Task: estimate the r2SCAN+rVV10 result for wurtz-stannite AgCd2GaSe4.
Answer: vibrational entropy S_vib at T = 50 K 67.2 J/(mol K), vibrational entropy S_vib at T = 100 K 147.2 J/(mol K), vibrational entropy S_vib at T = 200 K 262.4 J/(mol K), vibrational entropy S_vib at T = 298 K 336.8 J/(mol K), vibrational entropy S_vib at T = 600 K 473.6 J/(mol K) and vibrational entropy S_vib at T = 1000 K 574.4 J/(mol K)

Task: estimate the r²SCAN result for Sc3Pd4Zn in R-3m.
Answer: formation energy relative to the convex hull 21 meV per atom, cohesive energy per atom 4.58 eV per atom, total density of states (TDOS) at EF 0.57 per eV per atom, unenhanced Sommerfeld coefficient γ 10.80 mJ/(mol K²) and theoretical density 7.72 g/cc

Task: estimate the r²SCAN result for LaCoIr2Al4 in R-3m.
Answer: formation energy relative to the convex hull 53 meV per atom, cohesive energy per atom 5.45 eV per atom, total density of states (TDOS) at EF 0.36 per eV per atom, unenhanced Sommerfeld coefficient γ 6.80 mJ/(mol K²), theoretical density 8.47 g/cc and spin-orbit-corrected formation energy per atom -0.783 eV per atom

Task: estimate the r²SCAN result for Ag5Au2Zn in Pbam.
Answer: formation energy relative to the convex hull 17 meV per atom, cohesive energy per atom 2.91 eV per atom, total density of states (TDOS) at EF 0.28 per eV per atom, unenhanced Sommerfeld coefficient γ 5.20 mJ/(mol K²), theoretical density 12.26 g/cc and spin-orbit-corrected formation energy per atom -0.077 eV per atom

Q: What does r²SCAN give for LaAu3In4 in P4/mmm?
A: The formation energy relative to the convex hull is 2 meV per atom, the cohesive energy per atom is 3.53 eV per atom, the total density of states (TDOS) at EF is 0.42 per eV per atom, the unenhanced Sommerfeld coefficient γ is 8.00 mJ/(mol K²), the theoretical density is 10.35 g/cc and the spin-orbit-corrected formation energy per atom is -0.576 eV per atom.

Task: estimate the r²SCAN result for ordered Au3In0.5Al1.5 in P2_1/m.
Answer: formation energy relative to the convex hull 61 meV per atom, cohesive energy per atom 3.65 eV per atom, total density of states (TDOS) at EF 0.27 per eV per atom, unenhanced Sommerfeld coefficient γ 3.20 mJ/(mol K²), theoretical density 12.39 g/cc and spin-orbit-corrected formation energy per atom -0.292 eV per atom

Task: estimate the r²SCAN result for Fr4RbHg3F12 in Im-3m.
Answer: formation energy relative to the convex hull 0.0 meV per atom, total density of states (TDOS) at EF 0.26 per eV per atom, unenhanced Sommerfeld coefficient γ 12.2 mJ/(mol K²), theoretical density 7.16 g/cc and spin-orbit-corrected formation energy per atom -2.254 eV per atom

Q: What does r²SCAN give for ScRhPtCu in F-43m?
A: The formation energy relative to the convex hull is 92 meV per atom, the cohesive energy per atom is 5.46 eV per atom, the total density of states (TDOS) at EF is 0.49 per eV per atom, the unenhanced Sommerfeld coefficient γ is 4.64 mJ/(mol K²), the theoretical density is 11.33 g/cc and the spin-orbit-corrected formation energy per atom is -0.682 eV per atom.

Task: estimate the r2SCAN+rVV10 result for Ca7As3N2 in Cmmm.
Answer: formation energy relative to the convex hull 110 meV per atom, cohesive energy per atom 4.07 eV per atom, total density of states (TDOS) at EF 0.39 per eV per atom, unenhanced Sommerfeld coefficient γ 10.9 mJ/(mol K²) and theoretical density 3.38 g/cc

Task: estimate the r²SCAN result for Hf3Zr3MnSn2 in P-62m.
Answer: formation energy relative to the convex hull 95 meV per atom, cohesive energy per atom 5.40 eV per atom, total density of states (TDOS) at EF 0.80 per eV per atom, unenhanced Sommerfeld coefficient γ 17.01 mJ/(mol K²), theoretical density 9.50 g/cc and spin-orbit-corrected formation energy per atom -0.303 eV per atom

Task: estimate the r²SCAN result for Mg2MoRh3 in P4/mmm.
Answer: formation energy relative to the convex hull 69 meV per atom, cohesive energy per atom 4.58 eV per atom, total density of states (TDOS) at EF 0.66 per eV per atom, unenhanced Sommerfeld coefficient γ 9.30 mJ/(mol K²) and theoretical density 8.58 g/cc

Task: estimate the r²SCAN result for magnesium difluoride (MgF2) in I4_1/amd.
Answer: isochoric heat capacity CV at T = 50 K 6.6 J/(mol K), isochoric heat capacity CV at T = 100 K 22.8 J/(mol K), isochoric heat capacity CV at T = 200 K 48.3 J/(mol K), isochoric heat capacity CV at T = 298 K 60.0 J/(mol K), isochoric heat capacity CV at T = 600 K 70.5 J/(mol K) and isochoric heat capacity CV at T = 1000 K 73.2 J/(mol K)
In experiments on MgF2 (P42/mnm), the heat capacity is 61.6 J/(mol K) (298 K).

Q: What does PBEsol+DMFT give for Nb3WS8 in R-3m?
A: The electronic heat capacity coefficient is 22.62 mJ/(mol K²).

Task: estimate the r2SCAN+rVV10 result for glassy SiSe (atomic ratio Si:Se = 35:65) (remark: a learned potential made the glass).
Answer: phonon entropy at 300 K 4.08 k_B per atom and E_ZPE 40.2 meV per atom

Task: estimate the PBEsol+DMFT result for niobium diphosphide (NbP2) in C2/m.
Answer: electronic heat capacity coefficient 0.300 mJ/(mol K²)

Q: What does r²SCAN give for BaPd2In5 in Immm?
A: The formation energy relative to the convex hull is 0.0 meV per atom, the cohesive energy per atom is 3.37 eV per atom, the total density of states (TDOS) at EF is 0.29 per eV per atom, the unenhanced Sommerfeld coefficient γ is 5.52 mJ/(mol K²) and the theoretical density is 7.84 g/cc.

Q: What does r²SCAN give for SrCuAu4Zn2 in R-3m?
A: The formation energy relative to the convex hull is 95 meV per atom, the cohesive energy per atom is 3.14 eV per atom, the total density of states (TDOS) at EF is 0.32 per eV per atom, the unenhanced Sommerfeld coefficient γ is 6.08 mJ/(mol K²), the theoretical density is 11.57 g/cc and the spin-orbit-corrected formation energy per atom is -0.360 eV per atom.

Task: estimate the r²SCAN result for La2RuCuC in P4/mmm.
Answer: formation energy relative to the convex hull 80 meV per atom, cohesive energy per atom 5.35 eV per atom, total density of states (TDOS) at EF 0.48 per eV per atom, unenhanced Sommerfeld coefficient γ 5.65 mJ/(mol K²) and theoretical density 6.95 g/cc

Q: What does r²SCAN give for Rh2AuAl in P4/mmm?
A: The formation energy relative to the convex hull is 89 meV per atom, the cohesive energy per atom is 4.97 eV per atom, the total density of states (TDOS) at EF is 0.67 per eV per atom, the unenhanced Sommerfeld coefficient γ is 6.28 mJ/(mol K²), the theoretical density is 12.29 g/cc and the spin-orbit-corrected formation energy per atom is -0.499 eV per atom.

Q: What does r²SCAN give for Hf2V2Ru in I4/mmm?
A: The formation energy relative to the convex hull is 44 meV per atom, the cohesive energy per atom is 6.01 eV per atom, the total density of states (TDOS) at EF is 0.55 per eV per atom, the unenhanced Sommerfeld coefficient γ is 6.55 mJ/(mol K²), the theoretical density is 10.95 g/cc and the spin-orbit-corrected formation energy per atom is -0.345 eV per atom.

Task: estimate the harmonic phonons in HSE06 (as a correction to r2SCAN's) result for Si2B2O7 in Pmn2_1.
Answer: upper-to-lower edge frequency ratio of the lowest phonon band gap (HSE06, 1 if no gap) 1.03, HSE06 zero-point energy 118.3 meV per atom, S_vib (298 K, HSE06) 114 J/(mol K) and CV (298 K, harmonic, HSE06) 144 J/(mol K)

Q: What does r2SCAN+rVV10 give for AuInZrTe3 in Cmcm?
A: The formation energy relative to the convex hull is 106 meV per atom, the cohesive energy per atom is 3.90 eV per atom, the total density of states (TDOS) at EF is 0.10 per eV per atom, the unenhanced Sommerfeld coefficient γ is 1.50 mJ/(mol K²), the theoretical density is 7.87 g/cc and the spin-orbit-corrected formation energy per atom is -0.566 eV per atom.

Task: estimate the r²SCAN result for L12 Cu3Al.
Answer: lowest zone-center optical phonon frequency (negative if imaginary) 166.3 cm⁻¹, average linear thermal expansion coefficient at 300 K 14.43 ppm/K, mode-averaged Grüneisen parameter at T = 300 K 2.011, Cp at 300 K 95.76 J/(mol K) and 298.15 K entropy 121.20 J/(mol K)
As measured, Cu3Al (phase not stated) has a heat capacity of 97.24 J/(mol K) (290 to 373 K, mean over 17-100 C).

Task: estimate the PBEsol+DMFT result for NbCo2Ga in I4/mmm.
Answer: electronic heat capacity coefficient 28.432 mJ/(mol K²)

Task: estimate the r²SCAN result for CuGeF6 in P-1.
Answer: isochoric heat capacity CV at T = 50 K 28.0 J/(mol K), isochoric heat capacity CV at T = 100 K 72.8 J/(mol K), isochoric heat capacity CV at T = 200 K 132.0 J/(mol K), isochoric heat capacity CV at T = 298 K 160.8 J/(mol K), isochoric heat capacity CV at T = 600 K 188.0 J/(mol K) and isochoric heat capacity CV at T = 1000 K 195.2 J/(mol K)

Q: What does r²SCAN give for Mo2Ni5Ir2 in P-1?
A: The formation energy relative to the convex hull is 89 meV per atom, the cohesive energy per atom is 5.49 eV per atom, the total density of states (TDOS) at EF is 0.85 per eV per atom, the unenhanced Sommerfeld coefficient γ is 18.09 mJ/(mol K²), the theoretical density is 12.88 g/cc and the spin-orbit-corrected formation energy per atom is -0.070 eV per atom.

Q: What does r²SCAN give for Mo6Ni6C in Fd-3m?
A: The isochoric heat capacity CV at T = 50 K is 51 J/(mol K), the isochoric heat capacity CV at T = 100 K is 160 J/(mol K), the isochoric heat capacity CV at T = 200 K is 256 J/(mol K), the isochoric heat capacity CV at T = 298 K is 289 J/(mol K), the isochoric heat capacity CV at T = 600 K is 315 J/(mol K) and the isochoric heat capacity CV at T = 1000 K is 321 J/(mol K).

Q: What does r²SCAN give for K3AgHg2F9 in P-3m1?
A: The formation energy relative to the convex hull is 54 meV per atom, the cohesive energy per atom is 3.03 eV per atom, the total density of states (TDOS) at EF is 0.13 per eV per atom, the unenhanced Sommerfeld coefficient γ is 4.5 mJ/(mol K²), the theoretical density is 4.99 g/cc and the spin-orbit-corrected formation energy per atom is -2.074 eV per atom.

Task: estimate the r²SCAN result for Ga3PAs2 in Imm2.
Answer: lowest zone-center optical phonon frequency (negative if imaginary) 80.45 cm⁻¹, average linear thermal expansion coefficient at 300 K 5.817 ppm/K, mode-averaged Grüneisen parameter at T = 300 K 0.787, Cp at 300 K 136.80 J/(mol K) and 298.15 K entropy 179.16 J/(mol K)

Q: What does r2SCAN+rVV10 give for glassy GeSbSe (atomic ratio Ge:Sb:Se = 15:20:65) (remark: a learned potential made the glass)?
A: The phonon entropy at 300 K is 5.10 k_B per atom and the E_ZPE is 25.3 meV per atom.

Q: What does r2SCAN+U give for PdCrSbO6 in P4_2nm?
A: The vibrational entropy S_vib at T = 50 K is 4.5 J/(mol K), the vibrational entropy S_vib at T = 100 K is 26.1 J/(mol K), the vibrational entropy S_vib at T = 200 K is 84.6 J/(mol K), the vibrational entropy S_vib at T = 298 K is 141.3 J/(mol K), the vibrational entropy S_vib at T = 600 K is 270.0 J/(mol K) and the vibrational entropy S_vib at T = 1000 K is 378.0 J/(mol K).

Q: What does r2SCAN+U give for Sr6Ni5O15 in R32?
A: The equilibrium volume at 300 K is 12.57 Å^3/atom, the density ρ at T = 300 K is 5.38 g/cc, the bulk modulus without zero-point or thermal effects is 115 GPa, the bulk modulus at 0 K is 112 GPa, the bulk modulus at 300 K is 109 GPa and the heat capacity Cp at 300 K is 517 J/(mol K).